DFT results

TiTaCu [No. 129]; HISS; cell volume V: 93.36 Å³; number of atoms in the cell: 6
MoAg2 [Immm]; DFT (PBEsol); cell volume V (6 atoms): 96.61 Å³
Ca2MgTe2S [Immm]; HSE06 hybrid DFT; cell volume V (12 atoms): 331.3 Å³; volume per atom: 27.61 Å³
VNi7 [Amm2]; SevenNet-l3i5 (machine-learned potential); cell volume V (Z = 2): 173.8 Å³
K3VBr6 [No. 167]; r2SCAN+U+rVV10; cell volume V (hexagonal axes): 1915 Å³; number of formula units Z: 6; volume per atom: 31.91 Å³
AcBi2O4I [No. 59]; r2SCAN+rVV10; cell volume V: 325.8 Å³; number of atoms in the cell: 16
PdCdIn8 [C222]; DFT (PBEsol); cell volume V (20 atoms): 490.5 Å³
Cs2Hg3I8 [No. 8]; r2SCAN+rVV10; cell volume V: 1151 Å³; number of atoms in the cell: 26
W4Ni [No. 87]; SevenNet-l3i5 (machine-learned potential); cell volume V (10 atoms): 154.5 Å³
NbW3S8 [No. 25]; GFN1-xTB (tight binding); cell volume V: 202.7 Å³; number of formula units Z: 1; volume per atom: 16.89 Å³
Ni2Pd2Au3In2 [No. 8]; SOGGA; cell volume V: 276.5 Å³; number of atoms in the cell: 18; volume per atom: 15.36 Å³
Bi6RuO12 [No. 2]; r2SCAN meta-GGA; cell volume V: 284.8 Å³; number of atoms in the cell: 19
Ag3Cu3Sn2 [No. 166]; MACE-MPA-0 (machine-learned potential); cell volume V (hexagonal axes, Z = 3): 409.6 Å³; volume per atom: 17.06 Å³
LiSr7Bi3Te3 [No. 146]; r2SCAN+rVV10; cell volume V (hexagonal axes, 42 atoms): 1483 Å³
LaMg3N3 [No. 62]; r2SCAN meta-GGA; cell volume V (28 atoms): 386.7 Å³
Cd3HgSSe3 [No. 160]; Stillinger-Weber (force field); cell volume V (hexagonal axes, 24 atoms): 649.2 Å³
Nb4MoC5 [R-3m]; r2SCAN meta-GGA; cell volume V (hexagonal axes): 331.8 Å³; number of formula units Z: 3; volume per atom: 11.06 Å³
β-tin elemental silicon; r2SCAN meta-GGA; cell volume V (4 atoms): 61.04 Å³
Mg4NiZn3 [No. 123]; SevenNet-l3i5 (machine-learned potential) (remark: doubtful: it relaxed to a cell whose proportions differ from the given one's by over 8%); cell volume V: 136.7 Å³; number of formula units Z: 1
beryllium monoxide (BeO) [No. 176]; PET-OMAD-S (machine-learned potential); cell volume V: 97.78 Å³; number of atoms in the cell: 12
CuZn2Ga8 [No. 123]; r2SCAN meta-GGA; cell volume V (11 atoms): 183.4 Å³
SrSn2Cl6·5H2O [C2/c]; r2SCAN+rVV10; cell volume V: 1413 Å³; number of atoms in the cell: 96; volume per atom: 14.72 Å³
H2CdO2 [No. 164]; PBE+D3(BJ); cell volume V: 50.10 Å³; number of formula units Z: 1; volume per atom: 10.02 Å³
ScCrRh4Al2 [No. 123]; r2SCAN meta-GGA; cell volume V (Z = 1): 113.2 Å³